{"compound": "GaHgPdBa", "space_group": "R3m, #160", "method": "N12", "volume of the conventional unit cell (hexagonal axes) [Å³]": 308.5, "number of atoms in the cell": 12}
{"compound": "C9H12N2O3", "space_group": "P-1, #2", "method": "r²SCAN+rVV10", "volume of the conventional unit cell (52 atoms) [Å³]": 438.4, "volume per atom [Å³]": 8.430}
{"compound": "Rh2PdZn3", "space_group": "P4/mmm", "method": "GGA-PBEsol", "volume of the conventional unit cell (6 atoms) [Å³]": 79.68}
{"compound": "NaCuHg", "space_group": "P-6m2", "method": "RPBE", "remark": "doubtful: it relaxed to a cell whose proportions differ from the given one's by over 8%", "volume of the conventional unit cell [Å³]": 62.10, "number of formula units Z": 1, "volume per atom [Å³]": 20.70}
{"compound": "Fe4SiO7", "space_group": "P3, #143", "method": "PBE+U", "volume of the conventional unit cell (Z = 2) [Å³]": 264.2, "volume per atom [Å³]": 11.01}
{"compound": "orthorhombic ScLaO3", "method": "r2SCAN meta-GGA", "volume of the conventional unit cell (20 atoms) [Å³]": 266.4}
{"compound": "Pt5Pd2Zn", "space_group": "I4/mmm", "method": "GGA-PBEsol", "volume of the conventional unit cell (Z = 2) [Å³]": 234.0}
{"compound": "Ru3Re", "space_group": "P6_3/mmc, #194", "method": "SevenNet-0 (machine-learned potential)", "volume of the conventional unit cell [Å³]": 113.5, "number of atoms in the cell": 8}
{"compound": "TlHg2CsTe4", "space_group": "I222, #23", "method": "r2SCAN meta-GGA", "volume of the conventional unit cell (16 atoms) [Å³]": 677.7, "volume per atom [Å³]": 42.36}
{"compound": "CuNbF6", "space_group": "R-3", "method": "r²SCAN+D4", "volume of the conventional unit cell (hexagonal axes) [Å³]": 320.2, "number of formula units Z": 3}
{"compound": "Zn6CdCaS8", "space_group": "P-42m, #111", "method": "r2SCAN meta-GGA", "volume of the conventional unit cell [Å³]": 344.1, "number of formula units Z": 1}
{"compound": "As2OS2", "space_group": "Cmc2_1, #36", "method": "r²SCAN+D3(BJ)", "volume of the conventional unit cell (Z = 4) [Å³]": 403.8}
{"compound": "Zn2Ag4La3As6", "space_group": "P31m, #157", "method": "r2SCAN meta-GGA", "volume of the conventional unit cell (Z = 1) [Å³]": 343.4}
{"compound": "Fe2Sr2O5", "space_group": "I4/mmm, #139", "method": "r²SCAN+rVV10", "volume of the conventional unit cell [Å³]": 235.6, "number of formula units Z": 2}
{"compound": "AlGaIn2N4", "space_group": "P3m1, #156", "method": "SevenNet-l3i5 (machine-learned potential)", "volume of the conventional unit cell [Å³]": 108.7, "number of formula units Z": 1}
{"compound": "ScOBr", "space_group": "C2/m", "method": "rVV10", "volume of the conventional unit cell [Å³]": 479.3, "number of formula units Z": 8}
{"compound": "inverse trirutile Mn2TeO6", "space_group": "P4_2/mnm, #136", "method": "r²SCAN+rVV10", "volume of the conventional unit cell [Å³]": 192.8, "number of atoms in the cell": 18, "volume per atom [Å³]": 10.71}
{"compound": "Cu2ZnAs2", "space_group": "P1", "method": "r²SCAN+rVV10", "volume of the conventional unit cell [Å³]": 1368, "number of atoms in the cell": 75}
{"compound": "CaCN2", "space_group": "C2/m", "method": "GGA-PBEsol", "volume of the conventional unit cell [Å³]": 114.4, "number of formula units Z": 2}
{"compound": "AuCuPd2V6", "space_group": "Amm2, #38", "method": "r2SCAN meta-GGA", "volume of the conventional unit cell (20 atoms) [Å³]": 276.5}
{"compound": "c-BP", "method": "GGA-PBEsol", "volume of the conventional unit cell (Z = 4) [Å³]": 92.42, "volume per atom [Å³]": 11.55}
{"compound": "IrRh2In3", "space_group": "Cmmm", "method": "GGA-PBEsol", "volume of the conventional unit cell [Å³]": 391.8, "number of atoms in the cell": 24, "volume per atom [Å³]": 16.32}
{"compound": "SnGeSi4", "space_group": "C2221", "method": "GGA-PBEsol", "volume of the conventional unit cell (24 atoms) [Å³]": 540.7}
{"compound": "NiTa", "space_group": "P4/mmm, #123", "method": "optB88-vdW", "volume of the conventional unit cell [Å³]": 28.63, "number of formula units Z": 1}